Calculated properties

YLuIn₂O₆ in No. 164 was studied in MACE-MPA-0 (machine-learned potential), where its shear modulus (Hill average) equals 60.58 GPa, its Young's modulus (Hill average) equals 160.9 GPa, its elastic constant C11 equals 235.1 GPa, its elastic constant C12 equals 130.0 GPa, its elastic constant C13 equals 113.5 GPa and its elastic constant C33 equals 225.1 GPa.

In₃Ga₃Sb₂As₄ in No. 156 was studied in vdW-DF2, where its shear modulus (Hill average) equals 19.60 GPa, its Young's modulus (Hill average) equals 49.61 GPa, its elastic constant C11 equals 60.10 GPa, its elastic constant C12 equals 24.42 GPa, its elastic constant C13 equals 16.91 GPa and its elastic constant C33 equals 81.44 GPa.

Ca₂Au₂AsP in No. 12 was studied in PBEsol, where its shear modulus (Hill average) equals 37.40 GPa, its Young's modulus (Hill average) equals 95.95 GPa, its highest zone-centre vibration of the computed cell equals 308.5 cm⁻¹, its energy of mixing from CaAuAs and CaAuP in the P63mc structure equals 0.430 meV/atom, its Poisson's ratio (Hill average) equals 0.283 and its longitudinal speed of sound in a polycrystal equals 4.020 km/s.

MgSbF₅ in No. 71 was studied in PET-MAD-S 1.6 (machine-learned potential), where its shear modulus (Hill average) equals 31.31 GPa, its Young's modulus (Hill average) equals 72.57 GPa, its Poisson's ratio (Hill average) equals 0.159, its longitudinal speed of sound in a polycrystal equals 4.402 km/s, its transverse speed of sound in a polycrystal equals 2.804 km/s and its elastic Debye temperature equals 377.6 K.

Within PET-OMAD-S (machine-learned potential), SrCuSF in No. 129 is found to have a shear modulus (Hill average) of 36.31 GPa, a Young's modulus (Hill average) of 93.19 GPa, an elastic constant C11 of 135.7 GPa, an elastic constant C12 of 34.30 GPa, an elastic constant C13 of 51.30 GPa and an elastic constant C33 of 101.4 GPa.

Within PET-MAD-S 1.6 (machine-learned potential), Sr₂InBi₅ in No. 65 is found to have a shear modulus (Hill average) of 10.56 GPa, a Young's modulus (Hill average) of 29.22 GPa, an energy relative to the I4/mmm structure of 3.82 meV/atom, a Poisson's ratio (Hill average) of 0.384, a longitudinal speed of sound in a polycrystal of 2.530 km/s and a transverse speed of sound in a polycrystal of 1.098 km/s.

Within SevenNet-l3i5 (machine-learned potential), Cs₂SbOF₅ in No. 107 is found to have a shear modulus (Hill average) of 4.98 GPa, a Young's modulus (Hill average) of 13.18 GPa, an elastic constant C11 of 18.23 GPa, an elastic constant C12 of 9.76 GPa, an elastic constant C13 of 9.39 GPa and an elastic constant C33 of 18.71 GPa.

TaNb₂WC₄ in No. 160 (in the ZrNb₂WC₄ lattice) was studied in PET-OMAD-S (machine-learned potential), where its shear modulus (Hill average) equals 133.7 GPa, its Young's modulus (Hill average) equals 344.0 GPa, its elastic constant C11 equals 439.2 GPa, its elastic constant C12 equals 176.1 GPa, its elastic constant C13 equals 192.2 GPa and its elastic constant C33 equals 410.8 GPa.

Within PBEsol, SrPbHgO₂ICl in No. 8 is found to have a shear modulus (Hill average) of 14.36 GPa, a Young's modulus (Hill average) of 37.02 GPa, a Poisson's ratio (Hill average) of 0.289, a longitudinal speed of sound in a polycrystal of 2.656 km/s and a transverse speed of sound in a polycrystal of 1.447 km/s.

In₂Ga₂Se₂STe in No. 8 was studied in rVV10, where its shear modulus (Hill average) equals 14.89 GPa, its Young's modulus (Hill average) equals 38.13 GPa, its highest zone-centre vibration of the computed cell equals 272.2 cm⁻¹, its energy of mixing from In2Ga2Se3Te and In2Ga2S3Te in the Cm structure equals 9.357 meV/atom and its Poisson's ratio (Hill average) equals 0.281.

Within PET-MAD-S 1.6 (machine-learned potential), yttrium sesquiselenide in No. 15 is found to have a shear modulus (Hill average) of 29.83 GPa, a Young's modulus (Hill average) of 73.11 GPa, a Poisson's ratio (Hill average) of 0.225, a longitudinal speed of sound in a polycrystal of 4.197 km/s, a transverse speed of sound in a polycrystal of 2.499 km/s and an elastic Debye temperature of 268.6 K.

FeAu₅ in No. 12 was studied in EAM (force field), where its shear modulus (Hill average) equals 37.16 GPa, its Young's modulus (Hill average) equals 104.0 GPa, its Poisson's ratio (Hill average) equals 0.400, its longitudinal speed of sound in a polycrystal equals 3.512 km/s, its transverse speed of sound in a polycrystal equals 1.436 km/s and its elastic Debye temperature equals 192.1 K.

ZnGa2Se2S2 in P-42m was studied in r2SCAN, where its shear modulus (Hill average) equals 32.21 GPa, its Young's modulus (Hill average) equals 80.89 GPa, its elastic constant C11 equals 84.27 GPa, its elastic constant C12 equals 50.05 GPa, its elastic constant C13 equals 38.26 GPa and its elastic constant C33 equals 77.58 GPa.

RbRhSe₂ in No. 160 was studied in PET-MAD-S 1.6+D3(BJ) (machine-learned potential), where its shear modulus (Hill average) equals 31.60 GPa, its Young's modulus (Hill average) equals 80.67 GPa, its elastic constant C11 equals 109.6 GPa, its elastic constant C12 equals 43.04 GPa, its elastic constant C13 equals 37.67 GPa and its elastic constant C33 equals 88.84 GPa.

Within PET-MAD-S 1.6 (machine-learned potential), BeZnSnSiP₄ in No. 82 is found to have a shear modulus (Hill average) of 50.56 GPa, a Young's modulus (Hill average) of 124.9 GPa, an elastic constant C11 of 123.9 GPa, an elastic constant C12 of 53.60 GPa, an elastic constant C13 of 55.93 GPa and an elastic constant C33 of 128.7 GPa.

RbGaAsH in P63mc (on the lattice of RbAlAsH) was studied in PBEsol, where its shear modulus (Hill average) equals 22.70 GPa, its Young's modulus (Hill average) equals 55.89 GPa, its elastic constant C11 equals 77.47 GPa, its elastic constant C12 equals 29.29 GPa and its elastic constant C13 equals 16.32 GPa.

Within PET-OMat-S (machine-learned potential), LaFe₂Zn₂C in No. 123 (in the LaRu₂Zn₂C lattice) is found to have a shear modulus (Hill average) of 46.62 GPa, a Young's modulus (Hill average) of 113.2 GPa, an elastic constant C11 of 113.1 GPa, an elastic constant C12 of 19.34 GPa, an elastic constant C13 of 48.13 GPa and an elastic constant C33 of 157.7 GPa.

magnesium nitride in No. 194 was studied in LDA, where its shear modulus (Hill average) equals 77.05 GPa, its Young's modulus (Hill average) equals 189.4 GPa, its elastic constant C11 equals 218.5 GPa, its elastic constant C12 equals 98.01 GPa and its elastic constant C13 equals 49.19 GPa.

Within PET-OMAD-S (machine-learned potential), MoRuHg in No. 107 is found to have a shear modulus (Hill average) of 68.30 GPa, a Young's modulus (Hill average) of 180.7 GPa, an elastic constant C11 of 271.3 GPa, an elastic constant C12 of 106.5 GPa, an elastic constant C13 of 141.3 GPa and an elastic constant C33 of 210.5 GPa.

Within PET-MAD-S 1.6 (machine-learned potential), Cu₂InBTe₂Se₂ in No. 1 is found to have a shear modulus (Hill average) of 28.83 GPa, a Young's modulus (Hill average) of 74.98 GPa, a highest zone-centre vibration of the computed cell of 508.3 cm⁻¹, an energy of mixing from Cu2InBSe4 and Cu2InBTe4 in the I-4 structure of 13.87 meV/atom, a Poisson's ratio (Hill average) of 0.300 and a longitudinal speed of sound in a polycrystal of 4.107 km/s.

SrMg₅N₂Sb₂ in No. 139 was studied in PBEsol, where its shear modulus (Hill average) equals 56.70 GPa, its Young's modulus (Hill average) equals 135.9 GPa, its highest zone-centre vibration of the computed cell equals 479.7 cm⁻¹, its Poisson's ratio (Hill average) equals 0.198, its longitudinal speed of sound in a polycrystal equals 5.856 km/s and its transverse speed of sound in a polycrystal equals 3.592 km/s.

Within PET-MAD-S 1.6 (machine-learned potential), Cd₂BeS₂Se in No. 44 is found to have a shear modulus (Hill average) of 25.39 GPa, a Young's modulus (Hill average) of 67.43 GPa, a Poisson's ratio (Hill average) of 0.328, a longitudinal speed of sound in a polycrystal of 4.586 km/s, a transverse speed of sound in a polycrystal of 2.321 km/s and an elastic Debye temperature of 275.9 K.